First-principles data

## BaAl2C2 (barium aluminum carbide) (P-3m1)
GGA-PBEsol results
volume: 15.0 Å³ per atom

## LiSrP (P63/mmc), (10-10) surface, ending in Li (out of LiP) over P (out of LiP) and 2 Sr
r²SCAN results
tensile surface stress averaged over directions: 1.2 N/m